Calculated properties

Hg3STe2 (space group C2) (C2 order with 48% unlike pairs) was studied in MS0, where its electron band mass equals 0.62 m0.

Within r2SCAN meta-GGA, BiCuOTe (space group P4/nmm) is found to have a V_zz(Bi) of -9.66 ×10²¹ V/m², a η_Q(Bi) of 0.00, a magnitude of the Bi quadrupole coupling constant of 98.6 MHz, a frequency of the uppermost Bi NQR line of 16.4 MHz, a V_zz(Cu) of -0.86 ×10²¹ V/m² and a η_Q(Cu) of 0.00.